r2SCAN meta-GGA predicts that hexagonal Ba₃(BO₃)As (space group P6₃/mmc) has a molar heat capacity at constant volume at 50 K of 64.0 J/(mol K), a molar heat capacity at constant volume at 100 K of 110.4 J/(mol K), a molar heat capacity at constant volume at 200 K of 144.0 J/(mol K), a molar heat capacity at constant volume at 298 K of 160.0 J/(mol K), a molar heat capacity at constant volume at 600 K of 183.2 J/(mol K) and a molar heat capacity at constant volume at 1000 K of 192.8 J/(mol K).

r2SCAN meta-GGA gives rhombohedral Cu₂ZnO₄ (space group R3m) a molar heat capacity at constant volume at 50 K of 15.4 J/(mol K), a molar heat capacity at constant volume at 100 K of 51.1 J/(mol K), a molar heat capacity at constant volume at 200 K of 109.2 J/(mol K), a molar heat capacity at constant volume at 298 K of 137.9 J/(mol K), a molar heat capacity at constant volume at 600 K of 163.8 J/(mol K) and a molar heat capacity at constant volume at 1000 K of 170.8 J/(mol K).